First-principles data

| Formula | Space group | Theory | Density of electronic states at ε_F [per eV per atom] |
|---|---|---|---|
| Gd6C3Cl5 | C2/m | r²SCAN | 0.11 |